formula; space group; functional; result
VO2; Cc; r2SCAN+U; "mean Bader basin volume (V) 7.1 Å³; mean Bader basin volume (O) 13.5 Å³"
hexagonal Ca1 Mg1 Sn1; P-62m; DFT-r2SCAN; "mean Bader basin volume (Ca) 15.7 Å³; mean Bader basin volume (Mg) 9.1 Å³; mean Bader basin volume (Sn) 55.4 Å³"
rhombohedral C3 Ce2 Fe17; R-3m; DFT-r2SCAN; "mean Bader basin volume (Ce) 18.2 Å³; mean Bader basin volume (Fe) 12.5 Å³; mean Bader basin volume (C) 10.3 Å³"
Ca2Pt7CuP3; I-4m2; DFT-r2SCAN; "mean Bader basin volume (Ca) 12.1 Å³; mean Bader basin volume (Pt) 19.6 Å³; mean Bader basin volume (Cu) 10.7 Å³; mean Bader basin volume (P) 14.5 Å³"
BaCa3Ni; Pmn21; r2SCAN+rVV10; "mean Bader basin volume (Ba) 41.1 Å³; mean Bader basin volume (Ca) 30.8 Å³; mean Bader basin volume (Ni) 56.5 Å³"
tetragonal Cs1 I4 K1 Sn1; I4mm; r2SCAN+rVV10; "mean Bader basin volume (Cs) 43.0 Å³; mean Bader basin volume (K) 26.7 Å³; mean Bader basin volume (Sn) 23.3 Å³; mean Bader basin volume (I) 56.8 Å³"
Y2Ni3CuGe4; P-4m2; DFT-r2SCAN; "mean Bader basin volume (Y) 15.1 Å³; mean Bader basin volume (Ni) 14.6 Å³; mean Bader basin volume (Cu) 14.1 Å³; mean Bader basin volume (Ge) 17.8 Å³"
orthorhombic Sn1 Sr1; Cmcm; DFT-r2SCAN; "mean Bader basin volume (Sr) 22.8 Å³; mean Bader basin volume (Sn) 47.0 Å³"